Simulation summary

At the r²SCAN level, the Mössbauer hyperfine parameters of 121Sb in LaPd6Sb3 (space group No. 1) shows a mean isomer shift against InSb of 0.25 mm/s.

At the r²SCAN level, the Mössbauer hyperfine parameters of 121Sb in TaSb3O8 (space group No. 1) shows a mean isomer shift against InSb of -1.08 mm/s.

At the r²SCAN level, the Mössbauer hyperfine parameters of 121Sb in AgAu5Sb6 (space group No. 12) shows a mean isomer shift against InSb of -1.99 mm/s.

According to r²SCAN, the 121Sb Mössbauer spectrum of La2YRh4Sb3 (space group P-4m2) has a mean isomer shift against InSb of 2.25 mm/s.